Simulation summary

Compound & Space group & Case & Functional & Remark & Result & experiment \\
\hline
Ti6Fe5Ir & Immm & - & DFT-r2SCAN & - & convex hull distance ΔE$_{hull}$ 3 meV/atom; crystal binding energy relative to isolated atoms 5.25 eV/atom; density of states at the Fermi energy 0.45 per eV per atom; Sommerfeld constant without mass enhancement 12.8 mJ/(mol K²); theoretical density 7.81 g cm⁻³; ΔE$_f$ with SOC -0.373 eV/atom & - \\
Au$_3$HfTe$_4$ & #215 & - & r2SCAN+rVV10 & - & convex hull distance ΔE$_{hull}$ 63 meV/atom; crystal binding energy relative to isolated atoms 3.86 eV/atom; density of states at the Fermi energy 0.44 per eV per atom; Sommerfeld constant without mass enhancement 8.24 mJ/(mol K²); theoretical density 9.13 g cm⁻³; ΔE$_f$ with SOC -0.349 eV/atom & - \\
Ti$_3$Rh & #63 & - & PBEsol+DMFT & - & Sommerfeld coefficient γ 10.952 mJ/(mol K²) & - \\
Hf$_4$Fe$_3$Ir & #47 & - & DFT-r2SCAN & - & convex hull distance ΔE$_{hull}$ 68 meV/atom; crystal binding energy relative to isolated atoms 6.20 eV/atom; density of states at the Fermi energy 0.44 per eV per atom; Sommerfeld constant without mass enhancement 8.24 mJ/(mol K²); theoretical density 13.87 g cm⁻³; ΔE$_f$ with SOC -0.392 eV/atom & - \\
IrPdSi & #216 & - & PBEsol+DMFT & doubtful: differences from other cells or methods may come from unequal k-meshes, smearings or other settings & Sommerfeld coefficient γ 2.622 mJ/(mol K²) & - \\
BaSrPtAu & #156 & - & DFT-r2SCAN & - & convex hull distance ΔE$_{hull}$ 43 meV/atom; crystal binding energy relative to isolated atoms 4.05 eV/atom; density of states at the Fermi energy 0.41 per eV per atom; Sommerfeld constant without mass enhancement 3.84 mJ/(mol K²); theoretical density 8.32 g cm⁻³; ΔE$_f$ with SOC -0.793 eV/atom & - \\
FeMnNi & I4mm & - & PBEsol+DMFT & - & Sommerfeld coefficient γ 25.791 mJ/(mol K²) & - \\
Ti$_3$RhP$_2$ & #115 & - & DFT-r2SCAN & - & convex hull distance ΔE$_{hull}$ 73 meV/atom; crystal binding energy relative to isolated atoms 5.52 eV/atom; density of states at the Fermi energy 0.74 per eV per atom; Sommerfeld constant without mass enhancement 10.50 mJ/(mol K²); theoretical density 5.95 g cm⁻³ & - \\
SrPdScSe$_3$ & #63 & - & DFT-r2SCAN & - & convex hull distance ΔE$_{hull}$ 114 meV/atom; crystal binding energy relative to isolated atoms 4.50 eV/atom; density of states at the Fermi energy 0.53 per eV per atom; Sommerfeld constant without mass enhancement 7.56 mJ/(mol K²); theoretical density 5.70 g cm⁻³ & - \\
TiZn$_2$Al$_5$ & #12 & - & DFT-r2SCAN & - & convex hull distance ΔE$_{hull}$ 60 meV/atom; crystal binding energy relative to isolated atoms 3.36 eV/atom; density of states at the Fermi energy 0.30 per eV per atom; Sommerfeld constant without mass enhancement 5.68 mJ/(mol K²); theoretical density 4.11 g cm⁻³ & - \\
doubly substituted Au$_4$Al (Au → Pt at 2 of 16 Au sites, Al → Pb at 1 of 4 Al sites) & - & - & DFT-r2SCAN & it fails the test of stability & relative volume of formation 0.398 %; formation energy (E$_{form}$) -0.191 eV/atom; energy above competing phases 0.093 eV/atom & - \\
ThCl4 & I41/a & - & r2SCAN+rVV10 & - & constant-volume heat capacity at 50 K 38.0 J/(mol K); constant-volume heat capacity at 100 K 79.5 J/(mol K); constant-volume heat capacity at 200 K 109.5 J/(mol K); constant-volume heat capacity at 298 K 117.5 J/(mol K); constant-volume heat capacity at 600 K 123.0 J/(mol K); constant-volume heat capacity at 1000 K 124.0 J/(mol K) & heat capacity = 120.3 J/(mol K) (tetragonal, 298 K) \\
TiTa$_2$NbO$_8$ & #21 & - & PBEsol+DMFT & - & Sommerfeld coefficient γ 17.81 mJ/(mol K²) & - \\
Mg$_2$VO$_3$(PO$_4$) & #8 & - & DFT-r2SCAN & - & constant-volume heat capacity at 50 K 21 J/(mol K); constant-volume heat capacity at 100 K 69 J/(mol K); constant-volume heat capacity at 200 K 143 J/(mol K); constant-volume heat capacity at 298 K 186 J/(mol K); constant-volume heat capacity at 600 K 241 J/(mol K); constant-volume heat capacity at 1000 K 261 J/(mol K) & - \\
Nb$_6$PdGa & #200 & - & DFT-r2SCAN & - & convex hull distance ΔE$_{hull}$ 43 meV/atom; crystal binding energy relative to isolated atoms 5.89 eV/atom; density of states at the Fermi energy 1.20 per eV per atom; Sommerfeld constant without mass enhancement 22.64 mJ/(mol K²); theoretical density 8.82 g cm⁻³ & - \\
sarcopside-type Ni$_3$(PO$_4$)$_2$ & - & - & r2SCAN+U & - & vibrational contribution to the entropy at 50 K 8 J/(mol K); vibrational contribution to the entropy at 100 K 40 J/(mol K); vibrational contribution to the entropy at 200 K 125 J/(mol K); vibrational contribution to the entropy at 298 K 202 J/(mol K); vibrational contribution to the entropy at 600 K 378 J/(mol K); vibrational contribution to the entropy at 1000 K 530 J/(mol K) & - \\
Sc$_6$Al$_2$C & #225 & - & DFT-r2SCAN & - & convex hull distance ΔE$_{hull}$ 18 meV/atom; crystal binding energy relative to isolated atoms 4.83 eV/atom; density of states at the Fermi energy 0.87 per eV per atom; Sommerfeld constant without mass enhancement 18.45 mJ/(mol K²); theoretical density 3.11 g cm⁻³ & - \\
Ta$_2$MoWS$_8$ & #25 & - & PBEsol+DMFT & - & Sommerfeld coefficient γ 10.94 mJ/(mol K²) & - \\
La$_2$Co$_2$Cu & #71 & - & DFT-r2SCAN & - & convex hull distance ΔE$_{hull}$ 87 meV/atom; crystal binding energy relative to isolated atoms 4.26 eV/atom; density of states at the Fermi energy 0.58 per eV per atom; Sommerfeld constant without mass enhancement 6.85 mJ/(mol K²); theoretical density 7.63 g cm⁻³ & - \\
AgSn$_2$GeAs$_4$ & #121 & - & r2SCAN+rVV10 & - & convex hull distance ΔE$_{hull}$ 101 meV/atom; crystal binding energy relative to isolated atoms 3.27 eV/atom; density of states at the Fermi energy 0.28 per eV per atom; Sommerfeld constant without mass enhancement 5.20 mJ/(mol K²); theoretical density 5.54 g cm⁻³; ΔE$_f$ with SOC 0.033 eV/atom & - \\
KPrS$_2$ & #166 & - & r2SCAN+rVV10 & - & vibrational contribution to the entropy at 50 K 13.6 J/(mol K); vibrational contribution to the entropy at 100 K 45.6 J/(mol K); vibrational contribution to the entropy at 200 K 99.2 J/(mol K); vibrational contribution to the entropy at 298 K 135.6 J/(mol K); vibrational contribution to the entropy at 600 K 203.2 J/(mol K); vibrational contribution to the entropy at 1000 K 253.6 J/(mol K) & - \\
NiPt & #141 & double counting: fixed, bands: r2scan, kelvin: 600 & r2SCAN+DMFT at 600 K with a fixed double counting, paramagnetic & - & DMFT gap in the paramagnetic phase 0.0 eV; mass enhancement m*/m from DFT+DMFT 1.50; coefficient of the T-linear electronic heat capacity per formula unit in DMFT 13.8 mJ/(mol K²); largest PM-state long-lived site magnetic moment along one axis calculated with DMFT 0.28 Bohr magnetons; largest DMFT instantaneous on-site magnetic moment (z component) 1.04 Bohr magnetons & Pt0.5Ni0.5 (alloy, disordered fcc, Fm-3m): band gap = 0 eV (a metal, no gap), Sommerfeld coefficient = 12.81 mJ/(mol K²) (polycrystal, disordered, low-temperature specific heat) \\
CaNi$_3$Si$_2$ & #191 & - & PBEsol+DMFT & - & Sommerfeld coefficient γ 9.666 mJ/(mol K²) & - \\
amorphous H48Si30N22 at 2.353 g/cm³ & - & - & r2SCAN+rVV10 & a learned potential made the glass; the glass is under strong stress & phonon entropy at 300 K 1.022 k_B per atom; zero-point vibrational energy 169 meV/atom & - \\
CrCoAl5 & P4/mmm & - & DFT-r2SCAN & - & convex hull distance ΔE$_{hull}$ 53 meV/atom; crystal binding energy relative to isolated atoms 3.99 eV/atom; density of states at the Fermi energy 0.34 per eV per atom; Sommerfeld constant without mass enhancement 5.60 mJ/(mol K²); theoretical density 3.94 g cm⁻³ & - \\
NbVNi14 & P4/mmm & - & DFT-r2SCAN & - & convex hull distance ΔE$_{hull}$ 34 meV/atom; crystal binding energy relative to isolated atoms 4.86 eV/atom; density of states at the Fermi energy 0.86 per eV per atom; Sommerfeld constant without mass enhancement 32.3 mJ/(mol K²); theoretical density 9.10 g cm⁻³ & - \\
Mo3PtB3 & Cmcm & - & DFT-r2SCAN & - & convex hull distance ΔE$_{hull}$ 66 meV/atom; crystal binding energy relative to isolated atoms 6.30 eV/atom; density of states at the Fermi energy 0.36 per eV per atom; Sommerfeld constant without mass enhancement 6.02 mJ/(mol K²); theoretical density 10.97 g cm⁻³; ΔE$_f$ with SOC -0.414 eV/atom & - \\
CsCa(CO$_3$)$_2$ & #15 & - & DFT-r2SCAN & - & convex hull distance ΔE$_{hull}$ 65 meV/atom; crystal binding energy relative to isolated atoms 5.45 eV/atom; density of states at the Fermi energy 0.52 per eV per atom; Sommerfeld constant without mass enhancement 12.3 mJ/(mol K²); theoretical density 3.07 g cm⁻³ & - \\
FeGe$_2$ & #136 & - & DFT-r2SCAN & - & convex hull distance ΔE$_{hull}$ 202 meV/atom; crystal binding energy relative to isolated atoms 3.97 eV/atom; density of states at the Fermi energy 0.015 per eV per atom; Sommerfeld constant without mass enhancement 0.09 mJ/(mol K²); theoretical density 6.71 g cm⁻³ & FeGe2 (tetragonal, I4/mcm): density = 7.7 g/cm³ \\
NbFeNiAl & #216 & - & DFT-r2SCAN & - & convex hull distance ΔE$_{hull}$ 39 meV/atom; crystal binding energy relative to isolated atoms 5.17 eV/atom; density of states at the Fermi energy 0.18 per eV per atom; Sommerfeld constant without mass enhancement 1.72 mJ/(mol K²); theoretical density 7.35 g cm⁻³ & - \\
LaRh$_4$In$_6$ & #121 & - & DFT-r2SCAN & - & convex hull distance ΔE$_{hull}$ 66 meV/atom; crystal binding energy relative to isolated atoms 4.18 eV/atom; density of states at the Fermi energy 0.52 per eV per atom; Sommerfeld constant without mass enhancement 13.4 mJ/(mol K²); theoretical density 8.63 g cm⁻³ & - \\
Mn$_2$NiRh$_9$ & #123 & - & DFT-r2SCAN & - & convex hull distance ΔE$_{hull}$ 30 meV/atom; crystal binding energy relative to isolated atoms 5.14 eV/atom; density of states at the Fermi energy 1.08 per eV per atom; Sommerfeld constant without mass enhancement 30.5 mJ/(mol K²); theoretical density 11.21 g cm⁻³ & - \\